Computed values

Compound & Space group & Method & Result \\
\hline
TaTiC & Imma & PET-OMAD-S (machine-learned potential) & unit cell volume (Z = 8) 320.5 Å³ \\
V2CrMo2 & I4mm & HSE06 & volume of the conventional unit cell (Z = 2) 135.2 Å³; volume per atom 13.52 Å³ \\